{"compound": "copper zinc germanide (Cu5ZnGe)", "space_group": "Cmmm", "method": "DFT-r2SCAN", "unit cell volume [Å³]": 185.1, "number of atoms in the cell": 14, "volume per atom [Å³]": 13.22}
{"compound": "CaCoAuGe2", "space_group": "I-4m2", "method": "PET-OMat-S (machine-learned potential)", "unit cell volume (10 atoms) [Å³]": 188.4, "volume per atom [Å³]": 18.84}
{"compound": "ZnPtAg3", "space_group": "Cm", "method": "DFT-r2SCAN", "unit cell volume [Å³]": 484.8, "number of formula units Z": 6, "volume per atom [Å³]": 16.16}
{"compound": "ilmenite-type NiTiO3", "method": "DFT-HSE06", "unit cell volume (hexagonal axes) [Å³]": 301.8, "number of atoms in the cell": 30}
{"compound": "Al2 As3 Ga4 P3", "space_group": "P1", "method": "MACE-MPA-0 (machine-learned potential)", "unit cell volume [Å³]": 266.9, "number of atoms in the cell": 12}
{"compound": "Pd3Si", "space_group": "Pnma", "method": "B3LYP", "unit cell volume (Z = 4) [Å³]": 244.6}
{"compound": "MgZnSc4O8", "space_group": "F-43m", "method": "DFT-r2SCAN", "unit cell volume [Å³]": 671.3, "number of formula units Z": 4}
{"compound": "Pd2Cu9Au3 intermetallic", "space_group": "I4/mmm", "method": "DFT-r2SCAN", "unit cell volume (28 atoms) [Å³]": 408.0}
{"compound": "LiMnF4", "space_group": "P21/c", "method": "DFT-HSE06", "unit cell volume (12 atoms) [Å³]": 133.5, "volume per atom [Å³]": 11.13}
{"compound": "Mg2Zn2SiN4", "space_group": "Pbca", "method": "DFT-r2SCAN", "unit cell volume [Å³]": 847.4, "number of atoms in the cell": 72}
{"compound": "Ca4PdCd3 intermetallic", "space_group": "P4/mmm", "method": "DFT-r2SCAN", "unit cell volume (Z = 1) [Å³]": 208.6}
{"compound": "KYBe4N4", "space_group": "I4/mcm", "method": "r²SCAN+rVV10", "unit cell volume [Å³]": 465.6, "number of formula units Z": 4}
{"compound": "TiAsTe4", "space_group": "P2/m", "method": "BEEF-vdW", "unit cell volume [Å³]": 180.7, "number of formula units Z": 1}
{"compound": "D022 VNi3", "method": "r²SCANh", "unit cell volume [Å³]": 85.76, "number of formula units Z": 2, "volume per atom [Å³]": 10.72}
{"compound": "indium tantalum boride (InTa3B8)", "space_group": "P6/mmm", "method": "r²SCAN+SOC", "unit cell volume [Å³]": 126.7, "number of atoms in the cell": 12}
{"compound": "cadmium lead phosphide (CdPbP2)", "space_group": "I-42d", "method": "DFT-PBEsol", "unit cell volume [Å³]": 424.9, "number of atoms in the cell": 16}